First-principles data

1. Ti₃Co₂Au₃ (space group P6̄2m, #189), at 8 GPa: PBEsol+DMFT electronic heat capacity coefficient γ 19.360 mJ/(mol K²)
2. Sr₂Ni₂Sb₂N (space group P1̄, #2): PBEsol+DMFT electronic heat capacity coefficient γ 11.179 mJ/(mol K²)
3. Ba2TiNbO6 (space group Fm-3m), at 6 GPa: PBEsol+DMFT electronic heat capacity coefficient γ 8.23 mJ/(mol K²)
4. ZrMoSe3Te (space group P3m1), +3% shear strain between [1-100] and [0001]: PBEsol+DMFT electronic heat capacity coefficient γ 5.070 mJ/(mol K²)
5. Ti2WAl2 (space group C2/m), at 15 GPa: PBEsol+DMFT electronic heat capacity coefficient γ 9.990 mJ/(mol K²)
6. VFeNiPt (space group P4/mmm, #123), 1 + 1 superlattice: PBEsol+DMFT electronic heat capacity coefficient γ 13.548 mJ/(mol K²)
7. Co₂InAg₃Al₄ (space group Amm2, #38): PBEsol+DMFT electronic heat capacity coefficient γ 17.40 mJ/(mol K²)
8. Co₂Ir₆Ni (space group Fmmm, #69): PBEsol+DMFT electronic heat capacity coefficient γ 54.981 mJ/(mol K²)